BaCuF4 (Cmc21) was studied in r2SCAN meta-GGA, where its isochoric heat capacity (50 K) equals 35.4 J/(mol K), its isochoric heat capacity (100 K) equals 78.6 J/(mol K), its isochoric heat capacity (200 K) equals 118.8 J/(mol K), its isochoric heat capacity (298 K) equals 133.2 J/(mol K), its isochoric heat capacity (600 K) equals 145.2 J/(mol K) and its isochoric heat capacity (1000 K) equals 148.2 J/(mol K).
Rb₅Ce₂Br₁₂ (C2/m) was studied in r2SCAN+U, where its energy above hull equals 87 meV/atom, its states at Fermi level equals 0.48 per eV per atom, its unenhanced Sommerfeld coefficient equals 21.5 mJ/(mol K²) and its density equals 3.77 g/cm³.
Within r2SCAN meta-GGA, Sr₂SiO₃Cl₂ (I4/m) is found to have an isochoric heat capacity (50 K) of 44.0 J/(mol K), an isochoric heat capacity (100 K) of 93.6 J/(mol K), an isochoric heat capacity (200 K) of 138.4 J/(mol K), an isochoric heat capacity (298 K) of 159.2 J/(mol K), an isochoric heat capacity (600 K) of 184.8 J/(mol K) and an isochoric heat capacity (1000 K) of 193.6 J/(mol K).
Sr₉Ni₇O₂₁ (R3̄c) was studied in r2SCAN+U, where its vibrational entropy (50 K) equals 56 J/(mol K), its vibrational entropy (100 K) equals 211 J/(mol K), its vibrational entropy (200 K) equals 525 J/(mol K), its vibrational entropy (298 K) equals 792 J/(mol K), its vibrational entropy (600 K) equals 1354 J/(mol K) and its vibrational entropy (1000 K) equals 1809 J/(mol K).
Within r2SCAN+rVV10, amorphous In56Mg24Si20 oxide (remark: a learned potential made the glass) is found to have a vibrational entropy at 300 K of 2.33 k_B per atom and a zero-point energy of 72.5 meV/atom.
Nb₃VMn₄ (P4/mmm) was studied in r2SCAN meta-GGA, where its cohesive energy equals 4.62 eV/atom, its states at Fermi level equals 0.51 per eV per atom, its unenhanced Sommerfeld coefficient equals 9.52 mJ/(mol K²) and its density equals 7.91 g/cm³.
Within r2SCAN meta-GGA, SrCo2Al5 (Immm) is found to have an energy above hull of 99 meV/atom, a cohesive energy of 3.98 eV/atom, a states at Fermi level of 0.58 per eV per atom, an unenhanced Sommerfeld coefficient of 10.96 mJ/(mol K²) and a density of 4.04 g/cm³.
Mg₆Ge₂Si (Immm) was studied in r2SCAN meta-GGA, where its isochoric heat capacity (50 K) equals 36.0 J/(mol K), its isochoric heat capacity (100 K) equals 115.2 J/(mol K), its isochoric heat capacity (200 K) equals 184.5 J/(mol K), its isochoric heat capacity (298 K) equals 205.2 J/(mol K), its isochoric heat capacity (600 K) equals 219.6 J/(mol K) and its isochoric heat capacity (1000 K) equals 222.3 J/(mol K).